Q: What does r²SCAN give for Hf2NiP in P21/m?
A: The absorption cross section per particle volume (C_abs/V) for a small sphere immersed in water, 400 to 700 nm is 15 μm²/μm³ and the absorption cross section per particle volume (C_abs/V) for a small sphere immersed in water, 700 to 1350 nm is 6.8 μm²/μm³.

Q: What does DD-RSH-CAM give for Bi4SOSe2Cl4 in Cm, No. 8 (uniaxial [001] strain of +4.5%, laterally clamped)?
A: The calculated band gap E_g is 2.46 eV.

Task: estimate the PBEsol result for Mg_Al in purple plague (gold dialuminide) in Fm-3m, No. 225 (doped with 6.25% magnesium).
Answer: electronic DOS in a window of about ±0.4 eV centered on the Fermi energy 0.293 states/eV per atom

Task: estimate the HSE06 result for O_i in radium indium oxide (Ra2In2O5) in Ima2, No. 46.
Answer: charge-state transition level (2-/-) referenced to the VBM 0.74 eV and charge-state transition level (2-/-) under the CBM 1.15 eV

Task: estimate the HSE06 result for FeSnSbO6 in P-31c, No. 163.
Answer: calculated band gap E_g 3.51 eV

Q: What does r²SCAN give for a (0001)-oriented TlSnSbO6 surface in P312, No. 149?
A: The surface energy per unit area is 0.89 J/m2.

Task: estimate the r²SCAN result for yttrium rhodium silicide (Y2Rh2Si3) in Cmcm, No. 63.
Answer: unscreened Drude ħω_p 2.98 eV, minimum principal-axis bare plasma energy ħω_p,min 2.24 eV, lowest plasmon energy 17.11 eV, Q_LSP (−ε′/ε″) at 633 nm 0.13, solar absorptance of an opaque sample 47 % and daylight transmission at 10 nm thickness 30 %

Task: estimate the r²SCAN result for the (201) surface plane of scandium hafnium nitride (Sc2Hf3N5) in C2/m, No. 12.
Answer: surface energy per unit area 1.95 J/m2